DFT results

compound  space group  theory  result
NiCuZn5 intermetallic  P4/mmm, #123  DFT-r2SCAN  mean Bader charge (Ni) -0.44 e; mean Bader charge (Cu) -0.29 e; mean Bader charge (Zn) 0.15 e
Pb3CdI2Cl6  C2/m, #12  r2SCAN+rVV10  mean Bader charge (Pb) 1.23 e; mean Bader charge (Cd) 1.24 e; mean Bader charge (I) -0.47 e; mean Bader charge (Cl) -0.66 e
iron aluminum germanide (Fe4AlGe)  Pmc2_1, #26  DFT-r2SCAN  mean Bader charge (Fe) -0.25 e; mean Bader charge (Al) 1.49 e; mean Bader charge (Ge) -0.49 e
gallium vanadium sulfide (GaVS2)  P-6m2, #187  DFT-r2SCAN  mean Bader charge (Ga) 0.37 e; mean Bader charge (V) 1.42 e; mean Bader charge (S) -0.89 e
C20H34N4O8Pd  P-1, #2  r2SCAN+rVV10  mean Bader charge (N) -0.20 e; mean Bader charge (H) 0.02 e; mean Bader charge (Pd) 1.00 e; mean Bader charge (C) 0.22 e; mean Bader charge (O) -0.69 e
cesium beryllium bromide (Cs2BeBr4)  P2_1/m, #11  r2SCAN+rVV10  mean Bader charge (Cs) 0.85 e; mean Bader charge (Be) 1.68 e; mean Bader charge (Br) -0.85 e
Sc5MgZr2  P-1  DFT-r2SCAN  mean Bader charge (Sc) 0.84 e; mean Bader charge (Mg) 0.33 e; mean Bader charge (Zr) -2.27 e
Sc4W2Si3C3  C2/c  DFT-r2SCAN  mean Bader charge (Sc) 1.61 e; mean Bader charge (W) 1.02 e; mean Bader charge (Si) -0.95 e; mean Bader charge (C) -1.87 e
Pd4In3Ga4 intermetallic  Immm, #71  DFT-r2SCAN  mean Bader charge (Pd) -0.77 e; mean Bader charge (In) 0.57 e; mean Bader charge (Ga) 0.34 e
Zn4Ga5Al2 intermetallic  C2/m, #12  DFT-r2SCAN  mean Bader charge (Zn) -0.26 e; mean Bader charge (Ga) -0.11 e; mean Bader charge (Al) 0.80 e
lithium mercury iodide (Li6HgI8)  Fm-3m, #225  r2SCAN+rVV10  mean Bader charge (Li) 0.91 e; mean Bader charge (Hg) 0.53 e; mean Bader charge (I) -0.75 e
In4Sn3O12  P1  DFT-r2SCAN  mean Bader charge (In) 2.00 e; mean Bader charge (Sn) 2.56 e; mean Bader charge (O) -1.31 e
VSBr  P2_1/m, #11  r2SCAN+rVV10  mean Bader charge (V) 1.49 e; mean Bader charge (S) -0.91 e; mean Bader charge (Br) -0.58 e
CaRh4As2  P42/mnm  DFT-r2SCAN  mean Bader charge (Ca) 1.42 e; mean Bader charge (Rh) -0.26 e; mean Bader charge (As) -0.19 e
C10H15NO  P2_1, #4  r2SCAN+rVV10  mean Bader charge (H) 0.07 e; mean Bader charge (O) -1.21 e; mean Bader charge (N) -1.06 e
Zr6NiAl2  P-62m  DFT-r2SCAN  mean Bader charge (Zr) 0.83 e; mean Bader charge (Ni) -2.04 e; mean Bader charge (Al) -1.46 e
LaSbO4  P21/c  DFT-r2SCAN  mean Bader charge (La) 2.22 e; mean Bader charge (Sb) 3.08 e; mean Bader charge (O) -1.33 e
terbium iridium boride (TbIr2B2)  Fddd, #70  DFT-r2SCAN  mean Bader charge (Tb) 1.77 e; mean Bader charge (Ir) -0.97 e; mean Bader charge (B) 0.08 e
BaZn3Sb3  R-3  r2SCAN+rVV10  mean Bader charge (Ba) 1.31 e; mean Bader charge (Zn) 0.31 e; mean Bader charge (Sb) -0.74 e
PtAgAu2 intermetallic  Cmmm, #65  DFT-r2SCAN  mean Bader charge (Pt) -0.15 e; mean Bader charge (Ag) 0.31 e; mean Bader charge (Au) -0.08 e
Sc2PdGa intermetallic  P4/mmm, #123  DFT-r2SCAN  mean Bader charge (Sc) 1.51 e; mean Bader charge (Pd) -1.69 e; mean Bader charge (Ga) -1.34 e
AgBiTeO6  P-31c, #163  DFT-r2SCAN  mean Bader charge (Ag) 0.85 e; mean Bader charge (Bi) 2.56 e; mean Bader charge (Te) 3.32 e; mean Bader charge (O) -1.12 e
LiV2O3(PO4)  P21  r2SCAN+U  mean Bader charge (Li) 0.91 e; mean Bader charge (V) 2.23 e; mean Bader charge (P) 3.90 e; mean Bader charge (O) -1.32 e
Zr4Zn2In intermetallic  Cc, #9  DFT-r2SCAN  mean Bader charge (Zr) 0.98 e; mean Bader charge (Zn) -1.30 e; mean Bader charge (In) -1.33 e